Calculated properties

Within GGA-PBEsol, HgZn3S4 [P-4m2] is found to have a volume of the unit cell of 164.8 Å³, a number of atoms in the cell of 8 and a volume per atom of 20.60 Å³.
Cu2HgSnTe4 [Fmm2, No. 42] was studied in PET-MAD-S 1.6 (machine-learned potential), where its cell volume equals 973.2 Å³ and its number of formula units Z equals 4.
Cu2ScZr [P4/mmm, No. 123] was studied in MACE-MPA-0 (machine-learned potential), where its unit cell volume (Z = 1) equals 69.54 Å³ and its volume per atom equals 17.38 Å³.
AgFe2SbTe4 [Aem2, No. 39] was studied in r²SCAN (remark: not the ground state), where its unit cell volume equals 1014 Å³ and its number of atoms in the cell equals 32.